DFT results

K3Ag2MnCl9 (P-3m1, no. 164) was studied in r2SCAN+U+rVV10, where its energy above the convex hull equals 20 meV atom⁻¹, its total density of states (TDOS) at EF equals 0.30 per eV per atom, its unrenormalised electronic heat capacity coefficient equals 10.6 mJ/(mol K²) and its calculated density equals 3.11 g/cm^3. CaTaIr2Al (I-4m2, no. 119) was studied in r²SCAN, where its energy above the convex hull equals 5 meV atom⁻¹, its energy of cohesion equals 6.31 eV atom⁻¹, its total density of states (TDOS) at EF equals 0.69 per eV per atom, its unrenormalised electronic heat capacity coefficient equals 8.10 mJ/(mol K²), its calculated density equals 10.91 g/cm^3 and its DFT+SOC formation energy equals -0.735 eV atom⁻¹.